First-principles data

When MnHgSeTe (space group No. 156) is calculated with PBEsol (remark: not the ground state), the volume of the unit cell (8 atoms) is 233.7 Å³.
We ran HSE06 on yttrium aluminum nitride (YAlN$_2$) (space group No. 129) and found that its unit-cell volume is 94.72 Å³ and its number of atoms in the cell is 8.